formula	space group	system	method	remark	result
alpha-Al2O3	R-3c	Na on Al's site	r²SCAN with HSE06 band edges	further charges may be stable	(2-/-) charge transition level above the VBM 2.52 eV; (2-/-) charge transition level below the CBM 5.57 eV
monoclinic zirconia	P2_1/c	zirconium–oxygen divacancy (V_{Zr}–V_{O})	r2SCAN	-	(3-/2-) charge transition level above the VBM 4.13 eV
MgB2C2	Cmce	B-on-C antisite defect (B_{C}), 8f (0, 0.08, 0.77)	r²SCAN with HSE06 band edges	further charges may be stable	(-/0) charge transition level above the VBM 0.74 eV; (-/0) charge transition level below the CBM 1.15 eV
fluorite-type barium fluoride	-	F vacancy (V_{F})	r²SCAN with HSE06 band edges	-	(0/+) charge transition level above the VBM 6.89 eV; (0/+) charge transition level below the CBM 1.88 eV; (-/0) charge transition level above the VBM 8.34 eV; (-/0) charge transition level below the CBM 0.42 eV
zircon-type hafnium silicate	-	Hf vacancy paired with a substitutional Ti impurity at the Hf site (V_{Hf}–Ti_{Hf})	PBE0	the host may rearrange around Ti_Hf–v_Hf(+2); the host may rearrange around Ti_Hf–v_Hf(+1)	(+/2+) charge transition level above the VBM 1.13 eV
lanthanum silver oxysulfide	P4/nmm	La vacancy (V_{La})	r²SCAN with HSE06 band edges	The perfect crystal gains by a distortion that a defect or a carrier set off in another calculation, so it is probably unstable at 0 K, and these numbers are for the undistorted form	(-/0) charge transition level above the VBM 0.02 eV; (-/0) charge transition level below the CBM 2.35 eV; (2-/-) charge transition level above the VBM 0.08 eV; (2-/-) charge transition level below the CBM 2.29 eV; (3-/2-) charge transition level above the VBM 0.19 eV; (3-/2-) charge transition level below the CBM 2.19 eV
Ni2Sc2O7	Fd-3m	H in an interstitial position (H_{i})	r²SCAN with HSE06 band edges	-	(0/+) charge transition level above the VBM 1.97 eV; (0/+) charge transition level below the CBM 0.03 eV
CaMg2As2	P-3m1	Ca vacancy	r²SCAN with HSE06 band edges	-	(-/0) charge transition level above the VBM 0.03 eV; (-/0) charge transition level below the CBM 1.88 eV; (2-/-) charge transition level above the VBM 0.11 eV; (2-/-) charge transition level below the CBM 1.80 eV
wurtzite GaN	P63mc	Li on Ga's site next to Mg on Ga's site	HSE06	-	(2-/-) charge transition level above the VBM 1.00 eV; (2-/-) charge transition level below the CBM 2.20 eV; (3-/2-) charge transition level above the VBM 1.97 eV; (3-/2-) charge transition level below the CBM 1.22 eV
BaSn(PO4)2	C2/m	Cl on O's site, site 4i at 0.31 0 0.88	HSE06	-	(-/+) charge transition level above the VBM 4.33 eV; (-/+) charge transition level below the CBM 1.61 eV
BaTeS3	Pnma	Dy on Te's site	r²SCAN+rVV10 with HSE06 band edges	further charges may be stable; 4f levels left out	(+/3+) charge transition level above the VBM 0.24 eV; (+/3+) charge transition level below the CBM 2.44 eV; (-/+) charge transition level above the VBM 0.97 eV; (-/+) charge transition level below the CBM 1.71 eV
SrTiSiO5	C2/c	Ti vacancy	r²SCAN with HSE06 band edges	further charges may be stable	(2+/3+) charge transition level above the VBM 1.21 eV; (2+/3+) charge transition level below the CBM 3.31 eV; (+/2+) charge transition level above the VBM 1.45 eV; (+/2+) charge transition level below the CBM 3.07 eV